First-principles data

formula & symmetry & theory & result \\
\hline
ZnNi5 & P-62m & PET-OMat-S (machine-learned potential) & unit-cell volume (Z = 1) 66.98 Å³ \\
LaBi3In4O12 & Pm & PBEsol & cell volume V (20 atoms) 274.8 Å³ \\
beta-WP2 & - & r2SCAN & conventional cell volume (Z = 4) 177.5 Å³; volume per atom 14.79 Å³ \\
LiBiO2 & Iba2 & r2SCAN & unit-cell volume 479.4 Å³; number of atoms in the cell 32 \\
InGaAl4N5As & Cm & PBEsol & unit cell volume (Z = 2) 311.0 Å³ \\
Li3In2 & R-3m & LAK & unit-cell volume (hexagonal axes) 295.7 Å³; number of formula units Z 3 \\
Sn3AlN & Pm-3m & PBEsol & volume of the unit cell 103.4 Å³; number of formula units Z 1 \\
ZnH4C4O4 & C2/c & r2SCAN & unit cell volume (Z = 4) 537.7 Å³ \\
MgLu2Ag & Fm-3m & AM05 & volume of the unit cell 366.9 Å³; number of formula units Z 4 \\
ZrSeS & P-31m & r2SCAN+rVV10 & conventional cell volume (Z = 12) 878.0 Å³ \\
PbHg2Se2 & C2/m & r2SCAN+rVV10 & volume of the conventional unit cell (Z = 2) 281.1 Å³; volume per atom 28.11 Å³ \\
ErRhGeH & Pnma & r2SCAN & unit cell volume (Z = 4) 228.3 Å³ \\
NiCu & Cmmm & WC & unit cell volume (4 atoms) 43.44 Å³ \\
SiIn & I-4m2 & rSCAN & unit cell volume 84.62 Å³; number of formula units Z 2 \\
Cu2GeSb2S6 & C2 & optB86b-vdW & unit cell volume 3103 Å³; number of atoms in the cell 132 \\
MgCu2SiSSe3 & Cm & PET-OMat-S+D3(BJ) (machine-learned potential) & volume of the conventional unit cell (16 atoms) 330.0 Å³ \\